Simulation summary

Mn4CuC2As (space group P-6m2) was studied in PET-OMat-S (machine-learned potential), where its volume of the conventional unit cell equals 89.42 Å³, its number of atoms in the cell equals 8 and its volume per atom equals 11.18 Å³.

KBrCl2 (space group R-3m) was studied in PBEsol0, where its cell volume V (hexagonal axes) equals 471.2 Å³ and its number of atoms in the cell equals 12.

Within BEEF-vdW, Ta3W3Li4 (space group Amm2) is found to have a unit cell volume of 334.2 Å³, a number of formula units Z of 2 and a volume per atom of 16.71 Å³.

HfZr2Ti3N6 (space group C2/m, No. 12) was studied in PBEsol (remark: doubtful: it relaxed to a cell whose proportions differ from the given one's by over 8%), where its unit-cell volume (Z = 2) equals 252.1 Å³.

Within AM05, BaSr2CaSeS3 (space group Pm) is found to have a unit cell volume of 225.3 Å³ and a number of formula units Z of 1.

ReMoO6 (space group P21/m) was studied in rVV10, where its cell volume V (16 atoms) equals 201.4 Å³ and its volume per atom equals 12.59 Å³.

Within PET-OMat-S (machine-learned potential), SnGe2 (space group P-3m1, No. 164) is found to have a volume of the unit cell of 168.3 Å³ and a number of atoms in the cell of 6.

Within HSEsol, Pt5PbGe (space group P4/mmm) is found to have a conventional cell volume (Z = 1) of 114.1 Å³ and a volume per atom of 16.31 Å³.

In2PBr (space group Pmn21, No. 31) was studied in SevenNet-0 (machine-learned potential) (remark: doubtful: it relaxed to a cell whose proportions differ from the given one's by over 8%), where its volume of the conventional unit cell (Z = 2) equals 233.9 Å³.

Within PET-OMat-S (machine-learned potential), LaSe2 (space group P21/c, No. 14) is found to have a unit cell volume of 316.0 Å³ and a number of atoms in the cell of 12.

Pb5S4Se (space group I4/mmm) was studied in rSCAN, where its volume of the unit cell equals 539.3 Å³ and its number of atoms in the cell equals 20.

Within PET-OMat-S (machine-learned potential), beta-V2N (space group P-31m) is found to have a volume of the unit cell (9 atoms) of 94.97 Å³.

GdSbSO2 (space group Cm) was studied in SevenNet-l3i5 (machine-learned potential), where its unit cell volume equals 408.5 Å³ and its number of formula units Z equals 4.

AlIn2Se2P2 (space group C2/m, No. 12) was studied in MACE-MPA-0 (machine-learned potential), where its volume of the conventional unit cell equals 313.6 Å³, its number of atoms in the cell equals 14 and its volume per atom equals 22.40 Å³.

Within vdW-DF3-opt2, monoclinic EuPO4 is found to have a cell volume (24 atoms) of 287.5 Å³.

Within LDA, SrCaAsI (space group Pmm2, No. 25) is found to have a unit cell volume of 164.7 Å³ and a number of atoms in the cell of 4.

Within PBEsol, Ga5Al2As4Sb3 (space group R3m, No. 160) is found to have a unit cell volume (hexagonal axes, 42 atoms) of 1064 Å³.

MgZnCdSe2Te (space group Cm, No. 8) was studied in PBEsol, where its unit cell volume equals 659.3 Å³ and its number of atoms in the cell equals 24.

Within r2SCAN, TiIr5Si (space group P4/mmm, No. 123) is found to have a volume of the conventional unit cell of 101.6 Å³, a number of atoms in the cell of 7 and a volume per atom of 14.52 Å³.

Within r2SCAN, TlBO2 (space group R-3c) is found to have a volume of the unit cell (hexagonal axes) of 1127 Å³ and a number of formula units Z of 18.

TaNb2Mo2 (space group Cmcm, No. 63) was studied in r2SCAN, where its volume of the unit cell (Z = 4) equals 338.2 Å³ and its volume per atom equals 16.91 Å³.

Within PBE, face-centered cubic Ru is found to have a unit-cell volume of 55.26 Å³ and a number of atoms in the cell of 4.

MnFeAsO6 (space group P42nm) was studied in r2SCAN+U, where its unit cell volume equals 172.8 Å³, its number of formula units Z equals 2 and its volume per atom equals 9.600 Å³.

L12 NiPt3 (space group Pm-3m, No. 221) was studied in PBEsol, where its volume of the conventional unit cell equals 55.88 Å³ and its number of formula units Z equals 1.

Within SevenNet-l3i5 (machine-learned potential), L12-ordered CuAu3 is found to have a unit-cell volume of 66.65 Å³ and a number of formula units Z of 1.

Within PET-OMat-S (machine-learned potential), ZrTiC (space group R3m, No. 160) is found to have a conventional cell volume (hexagonal axes) of 137.1 Å³ and a number of atoms in the cell of 9.

Within r2SCAN, Cs2BiInI6 (space group Fm-3m, No. 225) is found to have a unit cell volume of 1988 Å³ and a number of formula units Z of 4.

Within r2SCAN, Z-phase TaCrN is found to have a unit cell volume of 66.15 Å³ and a number of atoms in the cell of 6.

YCu2Al3 (space group P6/mmm) was studied in PET-OMat-S (machine-learned potential), where its cell volume (Z = 1) equals 100.6 Å³.

Ga3AlP3Sb (space group R3m, No. 160) was studied in SG4, where its cell volume (hexagonal axes) equals 527.4 Å³ and its number of atoms in the cell equals 24.

Ga2BAlN3As (space group Pm) was studied in MACE-MPA-0 (machine-learned potential), where its conventional cell volume equals 98.81 Å³ and its number of formula units Z equals 1.

SnSiO4 (space group F-43m) was studied in rigid-ion Morse (force field), where its unit cell volume equals 540.7 Å³ and its number of formula units Z equals 4.